[r²SCAN] Ag5Al2 (C2/c): ε″ (interband, 3 eV) = 11, ε″ (interband, 5 eV) = 3.6
[r²SCAN] strontium iridium tin germanide (SrIrSn2Ge) (I4mm, tetragonal): ε″ (interband, 3 eV) = 13, ε″ (interband, 5 eV) = 8.3
[r²SCAN] Ta-Nb-W compound Ta3Nb2W (Imma, orthorhombic): ε″ (interband, 3 eV) = 18, ε″ (interband, 5 eV) = 22
[r²SCAN] Ca-Mg-Au-Ga compound Ca2MgAu3Ga4 (P-4m2, tetragonal): ε″ (interband, 0.5 eV) = 85, ε″ (interband, 0.75 eV) = 37, ε″ (interband, 1 eV) = 21, ε″ (interband, 1.25 eV) = 14, ε″ (interband, 1.5 eV) = 10, ε″ (interband, 2 eV) = 14
[r²SCAN] Ca-Ir compound CaIr (P63/mmc, hexagonal): ε″ (interband, 0.5 eV) = 3.1, ε″ (interband, 0.75 eV) = 4.2, ε″ (interband, 1 eV) = 5.2, ε″ (interband, 1.25 eV) = 5.3, ε″ (interband, 1.5 eV) = 7.1, ε″ (interband, 2 eV) = 11
[r2SCAN+rVV10] Y8AsP3Te3 (R-3m, rhombohedral): ε″ (interband, 0.5 eV) = 35, ε″ (interband, 0.75 eV) = 15, ε″ (interband, 1 eV) = 8.7, ε″ (interband, 1.25 eV) = 6.4, ε″ (interband, 1.5 eV) = 6.0, ε″ (interband, 2 eV) = 5.5
[r²SCAN] Li-La-Sn compound LiLaSn2 (Cmcm, orthorhombic): ε″ (interband, 0.5 eV) = 48, ε″ (interband, 0.75 eV) = 31, ε″ (interband, 1 eV) = 31, ε″ (interband, 1.25 eV) = 24, ε″ (interband, 1.5 eV) = 20, ε″ (interband, 2 eV) = 16
[r2SCAN+rVV10] BaPdZnSb2 (P4/nmm): ε″ (interband, 3 eV) = 17, ε″ (interband, 5 eV) = 8.4
[r²SCAN] Y-Zn-In compound Y2ZnIn3 (Fmmm, orthorhombic): ε″ (interband, 3 eV) = 16, ε″ (interband, 5 eV) = 6.8
[r2SCAN+rVV10] In4SbAs3 (P-43m, cubic): ε″ (interband, 0.5 eV) = 2.8, ε″ (interband, 0.75 eV) = 2.7, ε″ (interband, 1 eV) = 2.8, ε″ (interband, 1.25 eV) = 3.0, ε″ (interband, 1.5 eV) = 3.5, ε″ (interband, 2 eV) = 11
[r²SCAN] CaAuIn (P-62m): ε″ (interband, 3 eV) = 8.3, ε″ (interband, 5 eV) = 4.8
[r²SCAN] Y-Rh-Zn compound Y5Rh6Zn (Immm, orthorhombic): ε″ (interband, 3 eV) = 10, ε″ (interband, 5 eV) = 11